Computed values

- W₀.₅Mo₀.₅Te₂/ZrSeS heterobilayer: r2SCAN+rVV10 with HSE06 band edges (remark: unreliable, as it has next to no gap; this method failed a lab check: barrier for holes) valence band discontinuity ΔEv (positive if higher in ZrSeS) -1.202 eV
- PtTeS on GaSe: r2SCAN+rVV10 with HSE06 band edges (remark: this method failed a lab check: barrier for holes) valence band discontinuity ΔEv (positive if higher in GaSe) 0.015 eV
- MoTeS/HfSeS heterobilayer: r2SCAN+rVV10 with HSE06 band edges (remark: this method failed a lab check: barrier for holes) valence band discontinuity ΔEv (positive if higher in HfSeS) 0.096 eV
- WSeS/PtTeSe heterobilayer: r2SCAN+rVV10 with HSE06 band edges (remark: this method failed a lab check: barrier for holes) valence band discontinuity ΔEv (positive if higher in PtTeSe) 0.258 eV
- PtTeS/MoSe₂ heterobilayer: r2SCAN+rVV10 with HSE06 band edges (remark: this method failed a lab check: barrier for holes) valence band discontinuity ΔEv (positive if higher in MoSe₂) 0.680 eV
- MoS₂/PbI₂ heterobilayer: r2SCAN+rVV10 with HSE06 band edges (remark: this method failed a lab check: barrier for holes) valence band discontinuity ΔEv (positive if higher in PbI₂) -0.559 eV